Calculated properties

r2SCAN+SOC run on Ag6 Ca1 F8 (No. 148) (remark: The undoped crystal's own electrons and holes change the coefficient by 10 μV/K or more up to 10¹⁸ per cm³ at 600 K and up to 10¹⁹ at 900 K, and the second set's often at heavier doping and lower temperature too. Those values, of which some even have their sign reversed, hang on the gap, and on giving electrons and holes the same relaxation time. r2SCAN usually makes a gap too narrow. HSE06 gives these bands a gap of 2.36 eV; The holes are so heavy that they may hop rather than move in bands, which the calculation assumes) finished: undoped electrical conductivity over relaxation time along the a axis at 600 K = 0.00071 ×10¹⁸ per Ω m s, undoped electrical conductivity over relaxation time along the a axis at 900 K = 0.037 ×10¹⁸ per Ω m s, σ_c/τ (undoped, 600 K) = 0.00060 ×10¹⁸ per Ω m s, σ_c/τ (undoped, 900 K) = 0.031 ×10¹⁸ per Ω m s
r2SCAN+SOC run on CsPbBr3 (P4/mbm) finished: σ/τ at zero doping and T = 600 K = 4e-05 ×10¹⁸ per Ω m s, σ/τ at zero doping and T = 900 K = 0.0026 ×10¹⁸ per Ω m s
r2SCAN+SOC run on Bi1 Lu3 O3 (No. 12) (remark: The undoped crystal's own electrons and holes change the coefficient by 10 μV/K or more up to 10¹⁸ per cm³ at 300 K, up to 10¹⁹ at 600 K and up to 10²⁰ at 900 K, and the second set's often at heavier doping and lower temperature too. Those values hang on the gap, and on giving electrons and holes the same relaxation time. r2SCAN usually makes a gap too narrow. HSE06 gives these bands a gap of 0.48 eV) finished: ratio of electrical conductivity to relaxation time along the highest-conductivity axis at 300 K without doping = 0.21 ×10¹⁸ per Ω m s, ratio of electrical conductivity to relaxation time along the highest-conductivity axis at 600 K without doping = 6.2 ×10¹⁸ per Ω m s, ratio of electrical conductivity to relaxation time along the highest-conductivity axis at 900 K without doping = 21 ×10¹⁸ per Ω m s, undoped electrical conductivity normalised by relaxation time τ (second principal axis, 300 K) = 0.018 ×10¹⁸ per Ω m s, undoped electrical conductivity normalised by relaxation time τ (second principal axis, 600 K) = 0.38 ×10¹⁸ per Ω m s, undoped electrical conductivity normalised by relaxation time τ (second principal axis, 900 K) = 1.1 ×10¹⁸ per Ω m s
r2SCAN+SOC run on Ag2ZnIn2S5 (Cm) (remark: The undoped crystal's own electrons and holes change the coefficient by 10 μV/K or more up to 10¹⁸ per cm³ at 600 K and up to 10¹⁹ at 900 K, and the second set's often at heavier doping and lower temperature too. Those values, of which some even have their sign reversed, hang on the gap, and on giving electrons and holes the same relaxation time. r2SCAN usually makes a gap too narrow. HSE06 gives these bands a gap of 1.25 eV) finished: ratio of electrical conductivity to relaxation time along the highest-conductivity axis at 600 K without doping = 0.019 ×10¹⁸ per Ω m s, ratio of electrical conductivity to relaxation time along the highest-conductivity axis at 900 K without doping = 0.22 ×10¹⁸ per Ω m s, undoped electrical conductivity normalised by relaxation time τ (second principal axis, 600 K) = 0.013 ×10¹⁸ per Ω m s, undoped electrical conductivity normalised by relaxation time τ (second principal axis, 900 K) = 0.14 ×10¹⁸ per Ω m s, undoped electrical conductivity normalised by relaxation time τ (third principal axis, 600 K) = 0.012 ×10¹⁸ per Ω m s, undoped electrical conductivity normalised by relaxation time τ (third principal axis, 900 K) = 0.13 ×10¹⁸ per Ω m s
r2SCAN+SOC run on Ag4 Cd1 Ge2 S7 (No. 9) (remark: The undoped crystal's own electrons and holes change the coefficient by 10 μV/K or more up to 10¹⁸ per cm³ at 900 K, and the second set's often at heavier doping and lower temperature too. Those values hang on the gap, and on giving electrons and holes the same relaxation time. r2SCAN usually makes a gap too narrow. HSE06 gives these bands a gap of 1.85 eV) finished: ratio of electrical conductivity to relaxation time along the highest-conductivity axis at 900 K without doping = 0.0096 ×10¹⁸ per Ω m s, undoped electrical conductivity normalised by relaxation time τ (second principal axis, 900 K) = 0.0079 ×10¹⁸ per Ω m s, undoped electrical conductivity normalised by relaxation time τ (third principal axis, 900 K) = 0.0076 ×10¹⁸ per Ω m s
r2SCAN+SOC run on Ge2 W1 (No. 62) (remark: The undoped crystal's own electrons and holes change the coefficient by 10 μV/K or more up to 10²¹ per cm³ at 300 K, up to 10²¹ at 600 K and up to 10²¹ at 900 K, and the second set's often at heavier doping and lower temperature too. Those values hang on the overlap, and on giving electrons and holes the same relaxation time. HSE06 gives these bands no gap) finished: σ_c/τ (undoped, 300 K) = 40 ×10¹⁸ per Ω m s, σ_c/τ (undoped, 600 K) = 40 ×10¹⁸ per Ω m s, σ_c/τ (undoped, 900 K) = 42 ×10¹⁸ per Ω m s
HSE06+SOC run on Cd1 Se1 Te1 Zn1 (No. 24) finished: σ/τ at zero doping and T = 900 K = 0.00057 ×10¹⁸ per Ω m s
r2SCAN+SOC run on Ba1 Pd1 (No. 63) (remark: The undoped crystal's own electrons and holes change the coefficient by 10 μV/K or more up to 10²⁰ per cm³ at 300 K, up to 10²¹ at 600 K and up to 10²¹ at 900 K, and the second set's often at heavier doping and lower temperature too. Those values hang on the overlap, and on giving electrons and holes the same relaxation time) finished: σ/τ at zero doping and T = 300 K = 46 ×10¹⁸ per Ω m s, σ/τ at zero doping and T = 600 K = 53 ×10¹⁸ per Ω m s, σ/τ at zero doping and T = 900 K = 65 ×10¹⁸ per Ω m s
HSE06+SOC run on As2 Mg2 Sr1 (No. 164) finished: undoped electrical conductivity over relaxation time along the a axis at 900 K = 0.00015 ×10¹⁸ per Ω m s, σ_c/τ (undoped, 900 K) = 6.3e-05 ×10¹⁸ per Ω m s
r2SCAN+SOC run on Ag3PS4 (Pmn21) finished: undoped electrical conductivity over relaxation time along the a axis at 900 K = 0.00055 ×10¹⁸ per Ω m s, intrinsic σ/τ along b at 900 K = 0.00042 ×10¹⁸ per Ω m s, σ_c/τ (undoped, 900 K) = 0.00032 ×10¹⁸ per Ω m s
HSE06+SOC run on Ba1 Mg3 Sn2 (No. 12) finished: σ/τ at zero doping and T = 300 K = 70 ×10¹⁸ per Ω m s, σ/τ at zero doping and T = 600 K = 73 ×10¹⁸ per Ω m s, σ/τ at zero doping and T = 900 K = 77 ×10¹⁸ per Ω m s
HSE06+SOC run on Hf2 N4 Zr1 (No. 63) finished: σ/τ at zero doping and T = 600 K = 0.0059 ×10¹⁸ per Ω m s, σ/τ at zero doping and T = 900 K = 0.11 ×10¹⁸ per Ω m s
r2SCAN+SOC run on Cs2 Pd3 S4 (No. 69) (remark: The undoped crystal's own electrons and holes change the coefficient by 10 μV/K or more up to 10¹⁸ per cm³ at 900 K, and the second set's often at heavier doping and lower temperature too. Those values hang on the gap, and on giving electrons and holes the same relaxation time. r2SCAN usually makes a gap too narrow. HSE06 gives these bands a gap of 2.35 eV) finished: undoped electrical conductivity over relaxation time along the a axis at 900 K = 0.0021 ×10¹⁸ per Ω m s, intrinsic σ/τ along b at 900 K = 0.0015 ×10¹⁸ per Ω m s, σ_c/τ (undoped, 900 K) = 0.00076 ×10¹⁸ per Ω m s
r2SCAN+SOC run on BaCu3InS4 (Ama2) (remark: The undoped crystal's own electrons and holes change the coefficient by 10 μV/K or more up to 10¹⁸ per cm³ at 900 K, and the second set's often at heavier doping and lower temperature too. Those values hang on the gap, and on giving electrons and holes the same relaxation time. r2SCAN usually makes a gap too narrow. HSE06 gives these bands a gap of 2.03 eV) finished: undoped electrical conductivity over relaxation time along the a axis at 600 K = 0.00012 ×10¹⁸ per Ω m s, undoped electrical conductivity over relaxation time along the a axis at 900 K = 0.0088 ×10¹⁸ per Ω m s, intrinsic σ/τ along b at 600 K = 6.1e-05 ×10¹⁸ per Ω m s, intrinsic σ/τ along b at 900 K = 0.0044 ×10¹⁸ per Ω m s, σ_c/τ (undoped, 600 K) = 9.8e-05 ×10¹⁸ per Ω m s, σ_c/τ (undoped, 900 K) = 0.0072 ×10¹⁸ per Ω m s
r2SCAN+SOC run on ordered Hg0.2Cd0.8O (No. 12) (remark: The undoped crystal's own electrons and holes change the coefficient by 10 μV/K or more up to 10²¹ per cm³ at 300 K, up to 10²¹ at 600 K and up to 10²¹ at 900 K, and the second set's often at heavier doping and lower temperature too. Those values hang on the overlap, and on giving electrons and holes the same relaxation time. r2SCAN can close a real gap) finished: σ/τ at zero doping and T = 300 K = 18 ×10¹⁸ per Ω m s, σ/τ at zero doping and T = 600 K = 22 ×10¹⁸ per Ω m s, σ/τ at zero doping and T = 900 K = 27 ×10¹⁸ per Ω m s
HSE06+SOC run on MgCd4O5 (I-4) finished: σ/τ at zero doping and T = 900 K = 0.00049 ×10¹⁸ per Ω m s
r2SCAN+SOC run on BaLaAgTe2Se (Cmcm) finished: σ/τ at zero doping and T = 600 K = 3e-05 ×10¹⁸ per Ω m s, σ/τ at zero doping and T = 900 K = 0.0029 ×10¹⁸ per Ω m s
r2SCAN+SOC run on Hg1 Se4 Sn1 Tl2 (No. 121) (remark: The undoped crystal's own electrons and holes change the coefficient by 10 μV/K or more up to 10¹⁹ per cm³ at 900 K, and the second set's often at heavier doping and lower temperature too. Those values hang on the gap, and on giving electrons and holes the same relaxation time. r2SCAN usually makes a gap too narrow. HSE06 gives these bands a gap of 0.91 eV) finished: undoped electrical conductivity over relaxation time along the a axis at 600 K = 0.0044 ×10¹⁸ per Ω m s, undoped electrical conductivity over relaxation time along the a axis at 900 K = 0.088 ×10¹⁸ per Ω m s, σ_c/τ (undoped, 600 K) = 0.0031 ×10¹⁸ per Ω m s, σ_c/τ (undoped, 900 K) = 0.071 ×10¹⁸ per Ω m s
r2SCAN+SOC run on Ca1 O4 Sn2 (No. 74) finished: undoped electrical conductivity over relaxation time along the a axis at 900 K = 8.8e-05 ×10¹⁸ per Ω m s, intrinsic σ/τ along b at 900 K = 0.00012 ×10¹⁸ per Ω m s, σ_c/τ (undoped, 900 K) = 5.4e-05 ×10¹⁸ per Ω m s
HSE06+SOC run on Ge1 Hg1 Se1 (No. 12) finished: ratio of electrical conductivity to relaxation time along the highest-conductivity axis at 300 K without doping = 140 ×10¹⁸ per Ω m s, ratio of electrical conductivity to relaxation time along the highest-conductivity axis at 600 K without doping = 140 ×10¹⁸ per Ω m s, ratio of electrical conductivity to relaxation time along the highest-conductivity axis at 900 K without doping = 140 ×10¹⁸ per Ω m s, undoped electrical conductivity normalised by relaxation time τ (second principal axis, 300 K) = 53 ×10¹⁸ per Ω m s, undoped electrical conductivity normalised by relaxation time τ (second principal axis, 600 K) = 54 ×10¹⁸ per Ω m s, undoped electrical conductivity normalised by relaxation time τ (second principal axis, 900 K) = 57 ×10¹⁸ per Ω m s
HSE06+SOC run on Ag2 Ba1 Se1 Si1 Te3 (No. 1) finished: ratio of electrical conductivity to relaxation time along the highest-conductivity axis at 300 K without doping = 2.4e-05 ×10¹⁸ per Ω m s, ratio of electrical conductivity to relaxation time along the highest-conductivity axis at 600 K without doping = 0.014 ×10¹⁸ per Ω m s, ratio of electrical conductivity to relaxation time along the highest-conductivity axis at 900 K without doping = 0.14 ×10¹⁸ per Ω m s, undoped electrical conductivity normalised by relaxation time τ (second principal axis, 300 K) = 2.1e-05 ×10¹⁸ per Ω m s, undoped electrical conductivity normalised by relaxation time τ (second principal axis, 600 K) = 0.012 ×10¹⁸ per Ω m s, undoped electrical conductivity normalised by relaxation time τ (second principal axis, 900 K) = 0.13 ×10¹⁸ per Ω m s
HSE06+SOC run on Cu2 Hg1 Se4 Si1 (No. 31) finished: undoped electrical conductivity over relaxation time along the a axis at 600 K = 0.00023 ×10¹⁸ per Ω m s, undoped electrical conductivity over relaxation time along the a axis at 900 K = 0.012 ×10¹⁸ per Ω m s, intrinsic σ/τ along b at 600 K = 0.00017 ×10¹⁸ per Ω m s, intrinsic σ/τ along b at 900 K = 0.0083 ×10¹⁸ per Ω m s, σ_c/τ (undoped, 600 K) = 0.00020 ×10¹⁸ per Ω m s, σ_c/τ (undoped, 900 K) = 0.010 ×10¹⁸ per Ω m s
r2SCAN+SOC run on BaPdS2 (Cmcm) (remark: The undoped crystal's own electrons and holes change the coefficient by 10 μV/K or more up to 10¹⁸ per cm³ at 300 K, up to 10¹⁹ at 600 K and up to 10²⁰ at 900 K, and the second set's often at heavier doping and lower temperature too. Those values, of which some even have their sign reversed, hang on the gap, and on giving electrons and holes the same relaxation time. r2SCAN usually makes a gap too narrow. HSE06 gives these bands a gap of 1.19 eV) finished: σ_c/τ (undoped, 300 K) = 0.012 ×10¹⁸ per Ω m s, σ_c/τ (undoped, 600 K) = 0.72 ×10¹⁸ per Ω m s, σ_c/τ (undoped, 900 K) = 3.7 ×10¹⁸ per Ω m s
HSE06+SOC run on orthorhombic Sb2S3 finished: undoped electrical conductivity over relaxation time along the a axis at 900 K = 3.5e-05 ×10¹⁸ per Ω m s, intrinsic σ/τ along b at 900 K = 0.00038 ×10¹⁸ per Ω m s, σ_c/τ (undoped, 900 K) = 8.4e-05 ×10¹⁸ per Ω m s